First-principles data

Task: estimate the LAK result for tetragonal KAg₂SbS₄ (I-42m).
Answer: unit-cell volume (Z = 2) 429.1 Å³

Q: What does MACE-MPA-0 (machine-learned potential) give for hexagonal Ag₆In₂BiSb (P-6m2)?
A: The cell volume V is 237.3 Å³ and the number of formula units Z is 1.

Task: estimate the PBE result for hexagonal SbTaC₂ (P6₃mc) (remark: doubtful).
Answer: unit cell volume (Z = 2) 163.2 Å³

Task: estimate the MACE-MPA-0 (machine-learned potential) result for trigonal In₂GaN₃ (P-3m1).
Answer: unit cell volume 71.20 Å³, number of atoms in the cell 6 and volume per atom 11.87 Å³